* K3FeOs2O9 (P-3m1, trigonal): r²SCAN+U volume 11.9 Å³/atom
* In3Ga5P7As (Pmm2), Al substituting for Ga (site 4 of 5), 1 in 10: DFT-HSE06 theoretical widest gap near the Fermi level 1.823 eV, theoretical gap between filled and empty levels 1.823 eV
* Sc2Ir4GaAl (P4/mmm): DFT-r2SCAN volume 14.9 Å³/atom
* Ag2Ta2Se5 (P21/m): r²SCAN+rVV10 (remark: the magnetic order is undecided) largest atomic moment 0.24 μB, magnetisation 0.03 T, size of the spin polarisation at Fermi level 4 %, lead of parallel spins over the best other order 0.0 meV per magnetic atom
* Bi3AsTe6 (R3m, rhombohedral): DFT-HSE06 theoretical least direct gap 0.85 eV, density 7.10 g/cm³, energy above competing phases 30 meV/atom
* CaCu4P2 (P42/mnm, tetragonal), V_Ca^{0} center, Ca-rich conditions: DFT-r2SCAN unrelaxed formation energy 3.52 eV, change of net moment 0.0 μB
* YVOSe2 (C2/m, monoclinic): DFT-r2SCAN (remark: without LO-TO splitting) highest zone-center phonon 495 cm-1
* EuMnI4 (P2/m, monoclinic): r²SCAN+U mean spins with what they induce (Eu) 6.96 μB, mean spins with what they induce (Mn) 4.98 μB